Computed values

| Formula | Symmetry | Case | Functional | Remark | Result |
|---|---|---|---|---|---|
| cubic NiMg$_3$O$_4$ | Pm-3m | uniaxially strained by -3% along [110] | DD-RSH-CAM | - | largest on-site spin moment 1.813 Bohr magnetons |
| tetragonal CoAgCuBr$_4$ | I-4 | uniaxially strained by -1.5% along [110] | GGA-PBEsol | - | largest on-site spin moment 2.280 Bohr magnetons; E$_{strain}$ 0.316 meV/atom; axial stress under uniaxial loading (tensile positive) -0.254 GPa |
| trigonal CrSrLiF$_6$ | P312 | - | rev-vdW-DF2 | - | largest on-site spin moment 2.792 Bohr magnetons |
| ScVAs2O8 | C2/m | - | GGA-PBEsol | - | largest on-site spin moment 1.379 Bohr magnetons |
| Na2SrMnP2O8 | P-3m1 | - | HSE06 | - | largest on-site spin moment 4.608 Bohr magnetons |
| trigonal Mn$_2$GeBr$_6$ | P-31m | P-31m site ordering, fraction of unlike pairs = 33% | HLE16 | - | largest on-site spin moment 4.645 Bohr magnetons |
| monoclinic PtSn$_2$VS$_8$ | P2/m | uniaxial [100] strain of -3.6%, laterally clamped | HSE06 | doubtful: the cells may be in different spin or electronic states, so their differences needn't come from the stated change | largest on-site spin moment 1.106 Bohr magnetons |
| monoclinic ZnCoO$_2$ | Pc | fluorine substitutional on oxygen (F$_{O}$) (next to 3 Co and 1 Zn), 1-in-16 replacement | r²SCAN | - | largest on-site spin moment 2.377 Bohr magnetons |
| CaVO2 | C2/m | - | HSE06 | - | largest on-site spin moment 2.529 Bohr magnetons |
| monoclinic MoTeS$_4$ | P2/m | (100) biaxial strain, ε$_∥$ = +3%, ε$_⊥$ = 0 | HSE06 | - | largest on-site spin moment 1.914 Bohr magnetons |
| trigonal VMo$_2$Se$_2$Te$_4$ | P3m1 | ε$_{biax}$ = +2% in the (0001) plane | vdW-DF2 | - | largest on-site spin moment 1.299 Bohr magnetons; E$_{strain}$ 6.685 meV/atom; half-trace of the in-plane stress tensor (compression negative) 1.791 GPa |
| BaSiP2O8 | C2/m | Mo substituting for Si, 1 in 4 | r²SCAN | doubtful | largest on-site spin moment 1.207 Bohr magnetons |